DFT results

At the r2SCAN with HSE06 band edges level, Co substituting for Sb in antimony sulfate (P2_1/c, #14) (on the 4e position, fractional coordinates 0.35, 0.06, 0.78) (remark: further charges may be stable) shows a zero phonon line (electron capture at charge 0) of 4.18 eV, a relaxation energy (electron capture at charge 0) of 1.27 eV, an emission peak if radiative (electron capture at charge 0) of 2.91 eV and an emission width at 300 K (electron capture at charge 0) of 0.81 eV.

At the r2SCAN with HSE06 band edges level, Li substituting for Sr in Sr2Zr3O8 (C2/m, #12) (remark: further charges may be stable) shows a zero phonon line (electron capture at charge 0) of 4.31 eV, a relaxation energy (electron capture at charge 0) of 1.43 eV, a mean phonon energy (electron capture at charge 0) of 49 meV, a lower bound on the Huang Rhys factor (electron capture at charge 0) of 29.0, a classical barrier to nonradiative capture (electron capture at charge 0) of 1.44 eV and an emission peak if radiative (electron capture at charge 0) of 2.88 eV.

According to r2SCAN with HSE06 band edges, Se substituting for P in γ-manganese tetraphosphide (on the 4a site, fractional coordinates 0.2, 0.25, 0.44) (remark: further charges may be stable) has a zero phonon line (hole capture at charge 0) of 1.15 eV, a relaxation energy (hole capture at charge 0) of 0.27 eV, a mean phonon energy (hole capture at charge 0) of 39 meV, a lower bound on the Huang Rhys factor (hole capture at charge 0) of 6.9, a classical barrier to nonradiative capture (hole capture at charge 0) of 0.73 eV and an emission peak if radiative (hole capture at charge 0) of 0.89 eV.

According to r2SCAN with HSE06 band edges, F substituting for O in dithorium oxide phosphate (Cmce, #64) (on the 4a site, fractional coordinates 0, 0, 0) (remark: further charges may be stable) has a zero phonon line (hole capture at charge 0) of 5.68 eV, a relaxation energy (hole capture at charge 0) of 1.65 eV, a mean phonon energy (hole capture at charge 0) of 48 meV, a classical barrier to nonradiative capture (hole capture at charge 0) of 2.46 eV, an emission peak if radiative (hole capture at charge 0) of 4.03 eV and an emission width at 300 K (hole capture at charge 0) of 0.77 eV.

At the r2SCAN with HSE06 band edges level, Mn substituting for Y in yttrium carbodiimide (R-3c, #167) shows a zero phonon line (electron capture at charge 0) of 3.21 eV, a relaxation energy (electron capture at charge 0) of 1.06 eV, a mean phonon energy (electron capture at charge 0) of 78 meV, a lower bound on the Huang Rhys factor (electron capture at charge 0) of 13.5, a classical barrier to nonradiative capture (electron capture at charge 0) of 1.10 eV and an emission peak if radiative (electron capture at charge 0) of 2.15 eV.

At the r2SCAN+rVV10 with HSE06 band edges level, S substituting for F in C15H13F (Cc, #9) shows a zero phonon line (hole capture at charge -1) of 2.42 eV, a relaxation energy (hole capture at charge -1) of 0.14 eV, a mean phonon energy (hole capture at charge -1) of 96 meV, an emission peak if radiative (hole capture at charge -1) of 2.29 eV and an emission width at 300 K (hole capture at charge -1) of 0.28 eV.

According to r2SCAN with HSE06 band edges, an Al-on-Si antisite defect in CaAl2SiO6 (Cc, #9) (remark: further charges may be stable) has a zero phonon line (electron capture at charge 0) of 4.96 eV, a relaxation energy (electron capture at charge 0) of 1.28 eV, a mean phonon energy (electron capture at charge 0) of 72 meV, a lower bound on the Huang Rhys factor (electron capture at charge 0) of 17.7, a classical barrier to nonradiative capture (electron capture at charge 0) of 2.63 eV and an emission peak if radiative (electron capture at charge 0) of 3.67 eV.

At the r2SCAN+rVV10 with HSE06 band edges level, S on O's site in Te3SeO8 (P-1) (site 2i at 0.32 0.36 0.07) (remark: further charges may be stable) shows a zero phonon line (hole capture at charge -2) of 2.36 eV and a mean phonon energy (hole capture at charge -2) of 41 meV.

At the r2SCAN with HSE06 band edges level, Si substituting for B in tetragonal sodium borohydride (P4_2/nmc, #137) shows a zero phonon line (hole capture at charge 0) of 5.15 eV, a relaxation energy (hole capture at charge 0) of 2.44 eV, a mean phonon energy (hole capture at charge 0) of 96 meV, a lower bound on the Huang Rhys factor (hole capture at charge 0) of 25.3, a classical barrier to nonradiative capture (hole capture at charge 0) of 0.75 eV and an emission peak if radiative (hole capture at charge 0) of 2.71 eV.

At the r2SCAN with HSE06 band edges level, Mn substituting for Ga in CuAu-ordered GaAs0.5P0.5 (P-4m2, #115) shows a zero phonon line (electron capture at charge 0) of 1.41 eV, a relaxation energy (electron capture at charge 0) of 0.17 eV, a mean phonon energy (electron capture at charge 0) of 28 meV and an emission peak if radiative (electron capture at charge 0) of 1.24 eV.

At the r2SCAN+rVV10 with HSE06 band edges level, an O-on-N antisite defect in C12H16CaK2N12O16 (C2/m, #12) (Wyckoff site 4g, x = 0, y = 0.15, z = 0) shows a zero phonon line (hole capture at charge -1) of 3.88 eV, a relaxation energy (hole capture at charge -1) of 2.57 eV, a mean phonon energy (hole capture at charge -1) of 80 meV, a classical barrier to nonradiative capture (hole capture at charge -1) of 0.17 eV, an emission peak if radiative (hole capture at charge -1) of 1.31 eV and an emission width at 300 K (hole capture at charge -1) of 1.12 eV.

According to HSE06, Sb on W's site in WO3 (P21/c) has a zero phonon line (electron capture at charge 0) of 2.14 eV, a relaxation energy (electron capture at charge 0) of 1.47 eV, a mean phonon energy (electron capture at charge 0) of 56 meV, a lower bound on the Huang Rhys factor (electron capture at charge 0) of 26.3 and a classical barrier to nonradiative capture (electron capture at charge 0) of 0.08 eV.

According to r2SCAN with HSE06 band edges, Li substituting for Zr in zirconia (P4_2/nmc, #137) has a zero phonon line (electron capture at charge +2) of 4.15 eV.

At the r2SCAN with HSE06 band edges level, P substituting for S in sodium metathioborate (R-3c, #167) (on the 18e position, fractional coordinates 0.88, 0, 0.25) shows a zero phonon line (electron capture at charge 0) of 2.40 eV, a relaxation energy (electron capture at charge 0) of 0.50 eV, a mean phonon energy (electron capture at charge 0) of 70 meV, a lower bound on the Huang Rhys factor (electron capture at charge 0) of 7.2, a classical barrier to nonradiative capture (electron capture at charge 0) of 1.81 eV and an emission peak if radiative (electron capture at charge 0) of 1.90 eV.

At the r2SCAN+rVV10 with HSE06 band edges level, O substituting for N in C10H8N6Se2Zn (Cmce, #64) (8f (0, 0.1, 0.86)) shows a zero phonon line (hole capture at charge 0) of 2.10 eV, a relaxation energy (hole capture at charge 0) of 1.45 eV, a mean phonon energy (hole capture at charge 0) of 69 meV, a lower bound on the Huang Rhys factor (hole capture at charge 0) of 21.1 and a classical barrier to nonradiative capture (hole capture at charge 0) of 0.07 eV.

At the r2SCAN with HSE06 band edges level, N substituting for O in Li8TaNb7O24 (R3, #146) (Wyckoff site 9b, x = 0.15, y = 0.67, z = 0.72) shows a zero phonon line (electron capture at charge 0) of 3.04 eV, a relaxation energy (electron capture at charge 0) of 1.23 eV, a mean phonon energy (electron capture at charge 0) of 64 meV, a lower bound on the Huang Rhys factor (electron capture at charge 0) of 19.2, a classical barrier to nonradiative capture (electron capture at charge 0) of 0.67 eV and an emission peak if radiative (electron capture at charge 0) of 1.82 eV.

According to r2SCAN+rVV10 with HSE06 band edges, F substituting for Te in Ag2GeTe2S (Cmc2_1, #36) has a zero phonon line (hole capture at charge 0) of 0.49 eV, a relaxation energy (hole capture at charge 0) of 0.33 eV, a mean phonon energy (hole capture at charge 0) of 13 meV, a lower bound on the Huang Rhys factor (hole capture at charge 0) of 25.4 and a classical barrier to nonradiative capture (hole capture at charge 0) of 0.02 eV.

At the r2SCAN with HSE06 band edges level, a Zn vacancy in ZnIn2SnP4 (I-42m, #121) (remark: further charges may be stable) shows a zero phonon line (electron capture at charge +2) of 0.94 eV, a relaxation energy (electron capture at charge +2) of 0.29 eV, a mean phonon energy (electron capture at charge +2) of 13 meV, a lower bound on the Huang Rhys factor (electron capture at charge +2) of 21.6, a classical barrier to nonradiative capture (electron capture at charge +2) of 0.36 eV and an emission peak if radiative (electron capture at charge +2) of 0.65 eV.

According to r2SCAN with HSE06 band edges, Pb on Bi's site in BiVO4 (Pbcn) has a zero phonon line (electron capture at charge 0) of 2.96 eV, a relaxation energy (electron capture at charge 0) of 0.63 eV, a mean phonon energy (electron capture at charge 0) of 63 meV, a lower bound on the Huang Rhys factor (electron capture at charge 0) of 10.0, a classical barrier to nonradiative capture (electron capture at charge 0) of 2.15 eV and an emission peak if radiative (electron capture at charge 0) of 2.33 eV.

According to HSE06, an O vacancy in lanthanum dititanate (P2_1, #4) (on the 2a site, fractional coordinates 0.4, 0.76, 0.06) (remark: further charges may be stable) has a zero phonon line (hole capture at charge +1) of 3.67 eV, a relaxation energy (hole capture at charge +1) of 1.10 eV, a mean phonon energy (hole capture at charge +1) of 68 meV, a lower bound on the Huang Rhys factor (hole capture at charge +1) of 16.0, a classical barrier to nonradiative capture (hole capture at charge +1) of 1.50 eV and an emission peak if radiative (hole capture at charge +1) of 2.57 eV.

According to r2SCAN with HSE06 band edges, N substituting for O in BaSbO(BO3) (Pnma, #62) (8d site (0.21, 0.51, 0.39)) has a zero phonon line (electron capture at charge 0) of 3.04 eV, a relaxation energy (electron capture at charge 0) of 1.23 eV, a mean phonon energy (electron capture at charge 0) of 59 meV, a lower bound on the Huang Rhys factor (electron capture at charge 0) of 21.0, a classical barrier to nonradiative capture (electron capture at charge 0) of 0.67 eV and an emission peak if radiative (electron capture at charge 0) of 1.81 eV.

At the HSE06 level, a native O interstitial in LiTa3O8 (C2/c, #15) shows a zero phonon line (electron capture at charge +1) of 3.10 eV, a relaxation energy (electron capture at charge +1) of 1.56 eV, an emission peak if radiative (electron capture at charge +1) of 1.54 eV and an emission width at 300 K (electron capture at charge +1) of 0.89 eV.

At the r2SCAN with HSE06 band edges level, Mo substituting for Nb in Nb2O2(SO4)3 (Pna2_1, #33) (on the 4a site, fractional coordinates 0.06, 0.12, 0) (remark: Its formation energy is below zero at every Fermi level, so either the crystal takes up this defect in bulk, or a competing phase that would limit it isn't listed) shows a zero phonon line (electron capture at charge +1) of 2.51 eV, a relaxation energy (electron capture at charge +1) of 1.07 eV, a mean phonon energy (electron capture at charge +1) of 103 meV, a lower bound on the Huang Rhys factor (electron capture at charge +1) of 10.3, a classical barrier to nonradiative capture (electron capture at charge +1) of 0.49 eV and an emission peak if radiative (electron capture at charge +1) of 1.45 eV.

According to DD-RSH-CAM, Cl substituting for C in boron carbide (Cm, #8) (on the 2a site, fractional coordinates 0.57, 0, 0.92) has a zero phonon line (hole capture at charge 0) of 2.32 eV, a relaxation energy (hole capture at charge 0) of 0.29 eV, a mean phonon energy (hole capture at charge 0) of 76 meV, a classical barrier to nonradiative capture (hole capture at charge 0) of 3.61 eV, an emission peak if radiative (hole capture at charge 0) of 2.04 eV and an emission width at 300 K (hole capture at charge 0) of 0.37 eV.

According to r2SCAN with HSE06 band edges, a native O interstitial in monoclinic hafnium molybdate (C2/c, #15) has a zero phonon line (electron capture at charge +2) of 2.43 eV, a relaxation energy (electron capture at charge +2) of 1.20 eV, a mean phonon energy (electron capture at charge +2) of 43 meV, an emission peak if radiative (electron capture at charge +2) of 1.23 eV and an emission width at 300 K (electron capture at charge +2) of 0.65 eV.

According to r2SCAN with HSE06 band edges, a native Sc interstitial in thortveitite (scandium disilicate) (remark: further charges may be stable) has a zero phonon line (hole capture at charge +2) of 3.51 eV, a relaxation energy (hole capture at charge +2) of 1.21 eV, a mean phonon energy (hole capture at charge +2) of 66 meV, a lower bound on the Huang Rhys factor (hole capture at charge +2) of 18.3, a classical barrier to nonradiative capture (hole capture at charge +2) of 1.09 eV and an emission peak if radiative (hole capture at charge +2) of 2.30 eV.

At the r2SCAN+rVV10 with HSE06 band edges level, interstitial Te in Ba2OTe (P4/nmm) shows a zero phonon line (electron capture at charge +1) of 1.98 eV, a relaxation energy (electron capture at charge +1) of 0.53 eV, a mean phonon energy (electron capture at charge +1) of 18 meV, a lower bound on the Huang Rhys factor (electron capture at charge +1) of 30.3, a classical barrier to nonradiative capture (electron capture at charge +1) of 0.99 eV and an emission peak if radiative (electron capture at charge +1) of 1.45 eV.

According to r2SCAN with HSE06 band edges, Si substituting for vanadium in aluminum vanadate (I-4, #82) (remark: further charges may be stable) has a zero phonon line (electron capture at charge 0) of 2.58 eV, a relaxation energy (electron capture at charge 0) of 0.95 eV, a mean phonon energy (electron capture at charge 0) of 94 meV, a classical barrier to nonradiative capture (electron capture at charge 0) of 0.70 eV, an emission peak if radiative (electron capture at charge 0) of 1.63 eV and an emission width at 300 K (electron capture at charge 0) of 0.72 eV.

At the r2SCAN with HSE06 band edges level, Mg substituting for In in Li4InAsO6 (C2, #5) (remark: further charges may be stable) shows a zero phonon line (electron capture at charge 0) of 3.66 eV, a relaxation energy (electron capture at charge 0) of 1.32 eV, a mean phonon energy (electron capture at charge 0) of 68 meV, a lower bound on the Huang Rhys factor (electron capture at charge 0) of 19.5, a classical barrier to nonradiative capture (electron capture at charge 0) of 1.03 eV and an emission peak if radiative (electron capture at charge 0) of 2.33 eV.

At the r2SCAN with HSE06 band edges level, O vacancy in YCuOSe (P4/nmm) (remark: further charges may be stable) shows a zero phonon line (electron capture at charge +2) of 1.47 eV, a relaxation energy (electron capture at charge +2) of 0.70 eV, a mean phonon energy (electron capture at charge +2) of 34 meV, a lower bound on the Huang Rhys factor (electron capture at charge +2) of 20.8, a classical barrier to nonradiative capture (electron capture at charge +2) of 0.21 eV and an emission peak if radiative (electron capture at charge +2) of 0.77 eV.

At the r2SCAN with HSE06 band edges level, Ni substituting for Zn in CuZn2AlS4 (I-42m, #121) shows a zero phonon line (hole capture at charge -1) of 1.92 eV, a relaxation energy (hole capture at charge -1) of 0.19 eV, a mean phonon energy (hole capture at charge -1) of 37 meV, a lower bound on the Huang Rhys factor (hole capture at charge -1) of 5.1, a classical barrier to nonradiative capture (hole capture at charge -1) of 4.00 eV and an emission peak if radiative (hole capture at charge -1) of 1.73 eV.

According to r2SCAN with HSE06 band edges, Li substituting for Mg in ordered Mg0.25Zn0.75S (P-43m, #215) has a zero phonon line (electron capture at charge 0) of 2.99 eV, a relaxation energy (electron capture at charge 0) of 0.56 eV, a mean phonon energy (electron capture at charge 0) of 30 meV, a lower bound on the Huang Rhys factor (electron capture at charge 0) of 18.8, a classical barrier to nonradiative capture (electron capture at charge 0) of 2.64 eV and an emission peak if radiative (electron capture at charge 0) of 2.43 eV.